Computed values

[DFT-r2SCAN] Heusler GaHfNi₂: constant-pressure heat capacity at 300 K = 99.6 J/(mol K), specific heat (300 K) = 0.273 kJ/(kg K), electronic specific heat Cel = 2.0 J/(mol K)